Calculated properties

NaH5P2O6 in Cc / r2SCAN / effective mass m_n* for electrons 2° away from the a axis: 0.87 mₑ / electron effective mass along the b axis: 0.88 mₑ / m_e* at 2° from the ab-plane normal: 4.5 mₑ
BiCO3 in R-3m / r²SCAN+rVV10 / in-plane electron effective mass m*_ab: 0.34 mₑ / electron effective mass along c: 0.75 mₑ
IrAsP in P2_1 / r2SCAN / electron effective mass at 4° from the normal to the bc plane: 0.69 mₑ / electron effective mass along the b axis: 1.3 mₑ / conduction-band effective mass at 4° from the c axis: 1.4 mₑ
Na3Ca2YbBiSb2 in Amm2 / r²SCAN+rVV10 / m_e* along a: 0.22 mₑ / electron effective mass along the b axis: 0.38 mₑ / electron effective mass along c: 0.40 mₑ
La3AlTiSe7 in P6_3 / r²SCAN+rVV10 / in-plane electron effective mass m*_ab: 25 mₑ / electron effective mass along c: 0.75 mₑ
Ba3V2O3S4 in P6_3 / r2SCAN / in-plane electron effective mass m*_ab: 39 mₑ / electron effective mass along c: 1.8 mₑ
RbCoMnCl6 in P1 / r²SCAN+U+rVV10 / conduction-band effective mass along the [110] axis: 4.5 mₑ / effective mass of electrons at an angle of 10° to [1−1−1]: 17 mₑ
C6H16FeN2O6P2 in P-1 / r²SCAN+rVV10 / effective mass of electrons at an angle of 3° to [1−10]: 16 mₑ